| compound | space group | theory | compression modulus [GPa] |
|---|---|---|---|
| Fe5Co4Ge | C2/m | DFT (r2SCAN) | 185 |